DFT results

Calculations on trigonal CoMn2O6 (P-31m) with r2SCAN+U+rVV10 yield a magnetic moment per atom of 0.78 Bohr magnetons per atom.
Calculations on monoclinic CsNaInI3 (P21/m) with r2SCAN+rVV10 yield a mean Cs Bader volume of 41.3 Å^3, a mean Na Bader volume of 10.6 Å^3, a mean In Bader volume of 33.0 Å^3 and a mean I Bader volume of 55.7 Å^3.
With r2SCAN+rVV10, we obtain for a HoHg(110) (Pm-3m)/AlF3(01-12) (R-3c) junction a minimum atom–atom distance between film and substrate of 2.10 angstrom and a dipole potential step across the interface of -1.45 eV.
Calculations on rhombohedral SrZnC2O6 (R-3) with GGA-PBEsol yield a mh* (harmonic average over directions) of 2.534 m_e, an arithmetic mean of the Voigt and Reuss shear moduli of 31.25 GPa, a Young's modulus E in the Hill approximation of 84.33 GPa, a single-crystal elastic constant C11 of 176.2 GPa and a single-crystal elastic constant C12 of 87.71 GPa.
Calculations on hole transport in α-silver antimony sulfide (C2/c) with HSE06+SOC yield a Seebeck coefficient S at T = 600 K and doping concentration 1e+18 cm⁻³ of 743 μV/K, a Seebeck coefficient S at T = 600 K and doping concentration 1e+19 cm⁻³ of 545 μV/K, a Seebeck coefficient S at T = 600 K and doping concentration 1e+20 cm⁻³ of 347 μV/K and a Seebeck coefficient S at T = 600 K and doping concentration 1e+21 cm⁻³ of 155 μV/K.
Calculations on monoclinic Ba2SrTeO6 (001) (C2/m) (a half-occupied layer of Sr termination above O, from the bulk band edges) with HSE yield a surface electron affinity χ of -1.32 eV.
Calculations on the point defect V_{W}⁰ in cubic TaW (Fd-3m) (W-rich limit) with r²SCAN yield a formation energy E_f of 4.60 eV.
With DD-RSH-CAM, we obtain for the point defect Se_{P} in orthorhombic AlSiP3 (Pnma) (4c (0.11, 0.25, 0.09)) a (+1/0) donor level above the valence band of 0.77 eV and a (+1/0) donor level below the conduction band of 0.01 eV.
Calculations on hexagonal RbAgTe (P63/mmc) with r2SCAN+rVV10 yield a computed direct gap Eg^dir of 0.93 eV.
Calculations on electron carriers in marcasite-type ruthenium ditelluride (Pnnm) with r2SCAN+SOC (remark: The undoped crystal's own electrons and holes change the coefficient by 10 μV/K or more up to 10¹⁹ per cm³ at 600 K and up to 10¹⁹ at 900 K, and the second set's often at heavier doping and lower temperature too. Those values, of which some even have their sign reversed, hang on the gap, and on giving electrons and holes the same relaxation time. r2SCAN usually makes a gap too narrow. HSE06 gives these bands a gap of 0.97 eV) yield a (PF/τ)_max (300 K) of 14 ×10¹⁰ W/(m K² s), a (PF/τ)_max (600 K) of 54 ×10¹⁰ W/(m K² s) and a (PF/τ)_max (900 K) of 93 ×10¹⁰ W/(m K² s).
With r²SCAN, we obtain for monoclinic Ba8RhAgAu2 (P2/m) a DOS(EF) (with SOC) of 0.63 per eV per atom.
Calculations on rhombohedral HgMg5S4Te2 (R3) with GGA-PBEsol yield a frequency of the lowest Γ-point optical mode (negative values denote imaginary frequencies) of 39.21 cm-1, an average high-frequency dielectric constant of 5.448 and a mean long-wavelength refractive index of 2.334.
Calculations on rhombohedral UNH (R-3m) with r²SCAN yield a distance between the nearest uranium and nitrogen atoms of 2.26 angstrom and a distance between the nearest uranium and hydrogen atoms of 2.36 angstrom.
Calculations on trigonal Al3PSb2 (P3m1) (uniaxial strain ∥ [0001]: -0.8%) with r²SCAN yield a frequency of the lowest Γ-point optical mode (negative values denote imaginary frequencies) of 38.75 cm-1, a mean κ_lat (T = 300 K) of 24.69 W m⁻¹ K⁻¹, a phonon thermal conductivity perpendicular to the c-axis at 300 K of 28.27 W m⁻¹ K⁻¹ and an isotopically pure lattice thermal conductivity κ_pure at 300 K, averaged over x, y and z of 25.15 W m⁻¹ K⁻¹.
With r²SCAN, we obtain for monoclinic La2Rh3Al9 (C2/c) a 5d-projected local density of states at the Fermi level per eV per lanthanum atom of 0.72, a 4f-projected local density of states at the Fermi level per eV per lanthanum atom of 0.065, a 4d-projected local density of states at the Fermi level per eV per rhodium atom of 0.33 and a 3p-projected local density of states at the Fermi level per eV per aluminum atom of 0.27.
Calculations on cubic ScTiCuGa (F-43m) with r²SCAN yield a max. atomic-sphere spin moment ms of 1.00 Bohr magnetons.
With HSE, we obtain for Zr on In's site next to interstitial F in bixbyite In2O3 (Ia-3) (remark: F_i can rearrange into a lower defect) a binding energy (EF at midgap, positive if bound) of 0.78 eV, a binding energy (EF at the CBM, positive if bound) of 0.78 eV and a binding energy (neutral pair from neutral constituents, positive if bound) of 2.39 eV.
With r2SCAN+rVV10, we obtain for RbNaLiBi (R3m) an EFG tensor eigenvalue Vzz for Rb of -4.06 ×10²¹ V/m², a η of the EFG at Rb of 0.00, a magnitude of CQ(Rb) of 13.1 MHz, a Rb NQR frequency ν_NQR (highest line) of 6.55 MHz, an EFG tensor eigenvalue Vzz for Na of 1.90 ×10²¹ V/m² and a η of the EFG at Na of 0.00.
Calculations on rhombohedral HfIrNiSi3 (R3m) with PET-OMat-S (machine-learned potential) yield an arithmetic mean of the Voigt and Reuss shear moduli of 48.45 GPa, a Young's modulus E in the Hill approximation of 132.2 GPa, a single-crystal elastic constant C11 of 233.6 GPa, a single-crystal elastic constant C12 of 123.3 GPa, a single-crystal elastic constant C13 of 121.7 GPa and a single-crystal elastic constant C33 of 268.6 GPa.
Calculations on orthorhombic La4PdSn8 (Pmm2) with r²SCAN yield a modulus of rigidity of 32.6 GPa, an elastic modulus of 82.3 GPa, a Poisson's ratio σ of 0.26, a ρ_calc of 7.17 g/cm^3, a bulk modulus of 56.0 GPa and a universal anisotropy of 0.79.
With r2SCAN+rVV10, we obtain for a Mg(0001) coating on RuO2(110) (remark: this method failed its lab check) a W_sep of 3.28 J/m2, an adhesion energy Wad (capped at twice the metal's surface energy) of 1.33 J/m2 and a Young's contact angle of 0 °.
Calculations on tetragonal Ba2Pd (100) (I41/amd) with GGA-PBEsol yield a work function Φ of 2.41 eV.
With HSE, we obtain for the point defect Cl_{N} in amorphous Si42.86N57.14 (site average) (remark: this method missed its lab check in oxides; a learned potential made the glass; only 3 of 6 sites gave a value) a vertical charge transition level above the VBM, charge +1 to +2 of 0.36 eV and an unrelaxed charge transition level, energy below E_CBM, +1 → +2 in the +1 geometry of 3.98 eV.
With r2SCAN with HSE06's shift, we obtain for amorphous Ta54Te46 oxide (remark: a learned potential made the glass) a computed optical band gap (Tauc) of 4.075 eV and a n(633 nm) of 2.088.